DFT results

With MACE-MPA-0 (machine-learned potential), we obtain for Ba2Ni2Al (Immm) a unit cell volume of 270.6 Å³ and a number of formula units Z of 2.

Calculations on In4AlSb5 (I-4m2) with r2SCAN+rVV10 yield a volume of the conventional unit cell of 669.7 Å³ and a number of formula units Z of 2.

Calculations on IrGe (P213) with DFT-LDA yield a volume of the unit cell of 114.0 Å³, a number of formula units Z of 4 and a volume per atom of 14.25 Å³.

With HSE06 hybrid DFT, we obtain for Hf5InPt4 (C2/m, monoclinic) a unit cell volume (Z = 2) of 422.5 Å³.

Calculations on V4GeSiN2 (P-6m2, hexagonal) with N12 yield a unit cell volume of 88.17 Å³ and a number of atoms in the cell of 8.

With DFT (PBEsol), we obtain for SnSi5C6 (Pmm2, orthorhombic) a unit cell volume (12 atoms) of 133.6 Å³.

With SCAN, we obtain for RuSn (P6_3/mmc, hexagonal) a unit cell volume (4 atoms) of 77.55 Å³ and a volume per atom of 19.39 Å³.

Calculations on Ag4Al3 (R3, rhombohedral) with r2SCAN+SOC yield a unit-cell volume (hexagonal axes, 21 atoms) of 344.0 Å³ and a volume per atom of 16.38 Å³.

Calculations on HfZrSnS6 (Cm) with HSE06+D3(BJ) yield a cell volume of 388.9 Å³, a number of atoms in the cell of 18 and a volume per atom of 21.61 Å³.

Calculations on SnSSe (P1, triclinic) with DFT (PBEsol) yield a volume of the unit cell of 345.3 Å³ and a number of atoms in the cell of 12.

With AM05, we obtain for Zn2Cd3S4Te (I-4m2, tetragonal) (remark: doubtful: the pseudopotential, basis or grid may have caused an error) a cell volume of 497.2 Å³, a number of atoms in the cell of 20 and a volume per atom of 24.86 Å³.

Calculations on ZnMn4Se2Te3 (I-4m2, tetragonal) with r2SCAN meta-GGA yield a volume of the unit cell of 578.0 Å³ and a number of atoms in the cell of 20.

Calculations on cadmium pyroantimonate (Fd-3m, cubic) with r2SCAN meta-GGA yield a unit cell volume of 1092 Å³ and a number of formula units Z of 8.

With r2SCAN+D4, we obtain for As2O3Te2Cl8 (I-4, tetragonal) a cell volume V (Z = 4) of 1625 Å³ and a volume per atom of 27.08 Å³.

Calculations on HfZrAuCu (Cmm2) with SevenNet-0 (machine-learned potential) yield a conventional cell volume (Z = 2) of 147.2 Å³.

With PET-OMat-S (machine-learned potential), we obtain for MoTi8 (I4/mmm, tetragonal) a unit-cell volume (18 atoms) of 307.1 Å³ and a volume per atom of 17.06 Å³.

Calculations on SmFeAl (Amm2, orthorhombic) with r2SCAN meta-GGA yield a unit cell volume (24 atoms) of 464.4 Å³.

With PET-OMat-S (machine-learned potential), we obtain for Cs4ZnCdSb2H2 (Pm, monoclinic) a cell volume V of 388.8 Å³ and a number of formula units Z of 1.

Calculations on Pd4Se5S3 (R3, rhombohedral) with PET-OMAD-S (machine-learned potential) yield a volume of the unit cell (hexagonal axes) of 662.9 Å³, a number of formula units Z of 3 and a volume per atom of 18.41 Å³.

With DFT (PBE), we obtain for Sr2Sn2As3Cl3 (Cm, monoclinic) a unit cell volume (20 atoms) of 585.5 Å³.

Calculations on CaRuRhC2 (I-4m2, tetragonal) with PET-OMAD-S (machine-learned potential) yield a unit cell volume of 136.8 Å³ and a number of atoms in the cell of 10.

With DFT (PBEsol), we obtain for Y6Ga2SeS11 (Cm, monoclinic) a cell volume of 894.0 Å³, a number of atoms in the cell of 40 and a volume per atom of 22.35 Å³.

Calculations on Ti2MnRh2AuAl2 (P-4m2, tetragonal) with DFT (PBEsol) yield a unit cell volume of 111.7 Å³ and a number of formula units Z of 1.

With r2SCAN meta-GGA, we obtain for lead metastannate (R-3, rhombohedral) a cell volume (hexagonal axes) of 522.3 Å³ and a number of atoms in the cell of 30.